Calculated properties

According to rVV10, trigonal Sn₂Ti₃S₅Se₅ (P3m1, trigonal) has a cell volume V of 343.0 Å³ and a number of atoms in the cell of 15. At the r2SCAN-L level, CaAl2As2 (R-3m) shows a unit-cell volume (hexagonal axes) of 346.6 Å³, a number of atoms in the cell of 15 and a volume per atom of 23.10 Å³. According to r²SCAN, rhombohedral In₃Pd₄Hf (R-3m, rhombohedral) has a conventional cell volume (hexagonal axes) of 421.9 Å³, a number of atoms in the cell of 24 and a volume per atom of 17.58 Å³. According to r2SCAN+rVV10, orthorhombic Al₂NiTi (Cmcm, orthorhombic) has a volume of the conventional unit cell (16 atoms) of 227.8 Å³.